Within DFT (r2SCAN), CaSiO2 (space group P2_1) is found to have a conventional cell volume (80 atoms) of 1178 Å³ and a volume per atom of 14.72 Å³.
Within TPSS, MgLa3N (space group Pm-3m) is found to have a conventional cell volume of 136.9 Å³ and a number of atoms in the cell of 5.
2H delafossite CuInO2 was studied in rev-vdW-DF2, where its conventional cell volume equals 114.2 Å³, its number of formula units Z equals 2 and its volume per atom equals 14.28 Å³.
Within hybrid DFT (HSE06), GaSnBi (space group I4mm) is found to have a conventional cell volume (Z = 2) of 153.5 Å³.